## Rb2Na2HgAs2 (#166)
PBEsol results
lowest optical phonon frequency at Γ (imaginary shown as negative): 31.11 1/cm

## LaAgZnAl2 (#119)
PBEsol results
lowest optical phonon frequency at Γ (imaginary shown as negative): 59.91 1/cm
basal-plane resistivity due to electron-phonon scattering at 300 K: 17.38 μΩ-cm
e-ph resistivity at 300 K (I ∥ c): 14.82 μΩ-cm
electron-phonon coupling parameter: 0.360
average distance an electron travels between collisions at 300 K: 8.896 nm

## SO2 (P1), at 0.5 GPa
HSE06+D3 results
lowest optical phonon frequency at Γ (imaginary shown as negative): 40.51 1/cm

## 1T-PtS2 (P-3m1), -3% biaxial strain in the (10-10) plane
rVV10 results
lowest optical phonon frequency at Γ (imaginary shown as negative): 273.9 1/cm

## MoTaC2 (#156)
PBEsol results
lowest optical phonon frequency at Γ (imaginary shown as negative): 101.2 1/cm

## YAlF6 (#225), -1.5% (001) biaxial strain
PBEsol results
lowest optical phonon frequency at Γ (imaginary shown as negative): -73.72 1/cm
mean high-frequency relative permittivity: 1.976
direction-averaged n(0): 1.406
optical birefringence (extraordinary minus ordinary): 0.002

## As2O3 (P31c), at 5 GPa
PBEsol results
lowest optical phonon frequency at Γ (imaginary shown as negative): 79.39 1/cm
mean high-frequency relative permittivity: 5.773
direction-averaged n(0): 2.403
optical birefringence (extraordinary minus ordinary): 0.223
experiment: As2O3 (claudetite) at ambient pressure: refractive index 1.92 (biaxial crystal); As2O3 (claudetite, P21/c) at ambient pressure: size of the birefringence 0.14 (greatest minus least index)

## Sr4AsSbBr2 (#10)
PBEsol results
lowest optical phonon frequency at Γ (imaginary shown as negative): 38.21 1/cm

## ordered SnS0.4Se0.4Te0.2 (#160)
PET-OMat-S (machine-learned potential) results
lowest optical phonon frequency at Γ (imaginary shown as negative): -46.99 1/cm

## Na2CdSTe (#156), shear strain of +1.12% between the [1-100] and [0001] directions
MACE-MPA-0 (machine-learned potential) results
lowest optical phonon frequency at Γ (imaginary shown as negative): 67.00 1/cm

## Sc5FeAg4 (#123)
PBEsol results
lowest optical phonon frequency at Γ (imaginary shown as negative): 47.23 1/cm

## Cs2PbCl2At2 (#139), P = 1.5 GPa
PBEsol results
lowest optical phonon frequency at Γ (imaginary shown as negative): 20.30 1/cm
mean high-frequency relative permittivity: 4.473
direction-averaged n(0): 2.115

## KLa2NbO6 (#12), +3% (010) biaxial strain
r2SCAN results
lowest optical phonon frequency at Γ (imaginary shown as negative): 83.87 1/cm

## Mg4RhAg (P4/mmm)
r2SCAN results
lowest optical phonon frequency at Γ (imaginary shown as negative): 65.73 1/cm

## ZnHg3Te4 (R3m)
PBEsol results
lowest optical phonon frequency at Γ (imaginary shown as negative): 18.99 1/cm

## W4Ti2C3Si3 (#156)
PBEsol results
lowest optical phonon frequency at Γ (imaginary shown as negative): 51.16 1/cm
basal-plane resistivity due to electron-phonon scattering at 300 K: 48.39 μΩ-cm
e-ph resistivity at 300 K (I ∥ c): 1054 μΩ-cm
electron-phonon coupling parameter: 0.522
average distance an electron travels between collisions at 300 K: 3.105 nm

## TaTi4Al5 (P4/mmm)
PBEsol results
lowest optical phonon frequency at Γ (imaginary shown as negative): 68.33 1/cm
basal-plane resistivity due to electron-phonon scattering at 300 K: 18.02 μΩ-cm
e-ph resistivity at 300 K (I ∥ c): 35.47 μΩ-cm
electron-phonon coupling parameter: 0.437
average distance an electron travels between collisions at 300 K: 5.447 nm

## fct iron platinum, +3% axial strain along [100] at fixed cross-section
HSE06 results
lowest optical phonon frequency at Γ (imaginary shown as negative): 148.4 1/cm

## WPtRu (P4/nmm)
r2SCAN results
lowest optical phonon frequency at Γ (imaginary shown as negative): 49.19 1/cm

## Ca3Cu2Zn2P4 (#164)
PBEsol results
lowest optical phonon frequency at Γ (imaginary shown as negative): 59.44 1/cm

## Fe6CoAl (#123)
SevenNet-l3i5 (machine-learned potential) results
lowest optical phonon frequency at Γ (imaginary shown as negative): 83.49 1/cm

## ScSeCl (#59)
r2SCAN+D3(BJ) results
lowest optical phonon frequency at Γ (imaginary shown as negative): 87.90 1/cm

## LuRhPtAu (#47), at the lattice parameters of ScRhPtAu
PET-MAD-S 1.6 (machine-learned potential) results
lowest optical phonon frequency at Γ (imaginary shown as negative): 118.2 1/cm

## rhombohedral dibismuth tritelluride (#166), -3% [11-20] uniaxial strain
GFN1-xTB (tight binding) results
lowest optical phonon frequency at Γ (imaginary shown as negative): 44.44 1/cm

## Ca4RhAg3 (R-3m)
PET-MAD-S 1.6 (machine-learned potential) results
lowest optical phonon frequency at Γ (imaginary shown as negative): 54.09 1/cm

## La3CuGe3 (#44), -1% (001) biaxial strain
MACE-MPA-0 (machine-learned potential) results
lowest optical phonon frequency at Γ (imaginary shown as negative): 45.47 1/cm

## RbCrS2 (#160), +2% (10-10) biaxial strain
HSE06 results
lowest optical phonon frequency at Γ (imaginary shown as negative): 74.79 1/cm

## CaSc2FeO6 (#148)
CHGNet 0.3.0 (machine-learned potential) results
lowest optical phonon frequency at Γ (imaginary shown as negative): 98.75 1/cm

## ordered Sn0.375Si0.125Ge0.5 (#8), P = 1 GPa
PET-OMAD-S (machine-learned potential) results
lowest optical phonon frequency at Γ (imaginary shown as negative): 25.01 1/cm

## ordered Mg0.5Hg0.25Zn0.25Te (#156)
PBEsol results
lowest optical phonon frequency at Γ (imaginary shown as negative): 20.72 1/cm

## Mg3ZnZr4Bi4 (I4mm)
PET-OMat-S (machine-learned potential) results
lowest optical phonon frequency at Γ (imaginary shown as negative): 47.38 1/cm

## ordered Mg0.5Zn0.5O (#65), P = 3 GPa
PBEsol results
remark: doubtful: the pseudopotential, basis or grid may have caused an error
lowest optical phonon frequency at Γ (imaginary shown as negative): 59.24 1/cm